Computed values

Ag1 La1 Sb2 [P4/nmm] / r²SCAN+rVV10 / interband ε_2 at 3 eV: 18 / interband ε_2 at 5 eV: 7.5
Cu2Al3 [P-3m1] / DFT-r2SCAN / interband ε_2 at 3 eV: 29 / interband ε_2 at 5 eV: 4.7
Cu4 Ge4 Tb3 [Immm] / DFT-r2SCAN / interband ε_2 at 3 eV: 17 / interband ε_2 at 5 eV: 9.6
Ga2 Si2 Zr5 [Cmce] / DFT-r2SCAN / interband ε_2 at 0.5 eV: 45 / interband ε_2 at 0.75 eV: 41 / interband ε_2 at 1 eV: 26 / interband ε_2 at 1.25 eV: 25 / interband ε_2 at 1.5 eV: 24 / interband ε_2 at 2 eV: 20
Ca1 Ir1 Zn11 [C2/m] / DFT-r2SCAN / interband ε_2 at 0.5 eV: 108 / interband ε_2 at 0.75 eV: 65 / interband ε_2 at 1 eV: 56 / interband ε_2 at 1.25 eV: 42 / interband ε_2 at 1.5 eV: 31 / interband ε_2 at 2 eV: 19
Ga1 La1 Ni1 Rh1 Sn1 [P4/nmm] / DFT-r2SCAN / interband ε_2 at 3 eV: 8.9 / interband ε_2 at 5 eV: 6.6
Y4AuTeSe2 [P2/m] / r²SCAN+rVV10 / interband ε_2 at 0.5 eV: 33 / interband ε_2 at 0.75 eV: 29 / interband ε_2 at 1 eV: 24 / interband ε_2 at 1.25 eV: 14 / interband ε_2 at 1.5 eV: 12 / interband ε_2 at 2 eV: 8.2
Bi1 Mg1 Pd14 [P4/mmm] / DFT-r2SCAN / interband ε_2 at 3 eV: 10 / interband ε_2 at 5 eV: 5.4
Hf1 Mg5 [P4/mmm] / DFT-r2SCAN / interband ε_2 at 0.5 eV: 47 / interband ε_2 at 0.75 eV: 58 / interband ε_2 at 1 eV: 73 / interband ε_2 at 1.25 eV: 70 / interband ε_2 at 1.5 eV: 40 / interband ε_2 at 2 eV: 25
Ga5 Rh1 Zr1 [P4/mmm] / DFT-r2SCAN / interband ε_2 at 0.5 eV: 32 / interband ε_2 at 0.75 eV: 22 / interband ε_2 at 1 eV: 18 / interband ε_2 at 1.25 eV: 22 / interband ε_2 at 1.5 eV: 19 / interband ε_2 at 2 eV: 19
Au1 Ba5 Bi2 O1 [P4/mmm] / r²SCAN+rVV10 / interband ε_2 at 3 eV: 7.2 / interband ε_2 at 5 eV: 5.6
P1 Si1 Ta4 [P4/mcc] / DFT-r2SCAN / interband ε_2 at 0.5 eV: 58 / interband ε_2 at 0.75 eV: 39 / interband ε_2 at 1 eV: 33 / interband ε_2 at 1.25 eV: 29 / interband ε_2 at 1.5 eV: 24 / interband ε_2 at 2 eV: 22